Q: What does PBE give for KCu4S3 [P4/mmm]?
A: The magnetic moment per formula unit is 0.00 μB.

Q: What does r2SCAN give for CrNpO4(OH)2 [P-1]?
A: The magnetic moment per formula unit is 3.0 μB.

Task: estimate the r2SCAN+rVV10 result for Rb₃SbSe₃ [#198].
Answer: magnetic moment per formula unit 0.00 μB

Task: estimate the r2SCAN+U result for MnMoCl₆ [#1] (remark: the magnetic order is undecided).
Answer: magnetic moment per formula unit 7.00 μB

Task: estimate the HSEsol result for NbMn₂Te₆ [#12] (remark: another spin order may be lower).
Answer: magnetic moment per formula unit 6.2 μB

Q: What does r2SCAN+rVV10 give for MoMn₃As₃ [#12] (remark: the magnetic order is undecided)?
A: The magnetic moment per formula unit is 0.35 μB.

Task: estimate the PBEsol result for Ba₈In₂Ga [#12].
Answer: magnetic moment per formula unit 0.00 μB

Task: estimate the LDA (VWN) result for ZnNiO2 [R-3m] (remark: other calculations of this phase find no net moment).
Answer: magnetic moment per formula unit 1.99 μB

Q: What does r2SCAN give for K₃B₆O₁₀Br [#160]?
A: The magnetic moment per formula unit is 0.00 μB.

Task: estimate the PBE result for YCoC₂ [#38].
Answer: magnetic moment per formula unit 0.00 μB

Q: What does r2SCAN+rVV10 give for In₄SnSb₄ [#87]?
A: The magnetic moment per formula unit is 0.00 μB.

Q: What does r2SCAN+rVV10 give for Y₆MoH₆O₆ [#148]?
A: The magnetic moment per formula unit is 0.00 μB.

Q: What does r2SCAN give for ReMn₂B [#63]?
A: The magnetic moment per formula unit is 0.00 μB.

Q: What does r2SCAN give for Ag₂ZnGeTe₄ [#121]?
A: The magnetic moment per formula unit is 0.00 μB.

Task: estimate the LDA result for ZrReS₄ [#187].
Answer: magnetic moment per formula unit 0.00 μB

Task: estimate the r2SCAN+rVV10 result for Mg₂NiN₂ [#166] (remark: the magnetic order is undecided).
Answer: magnetic moment per formula unit 0.00 μB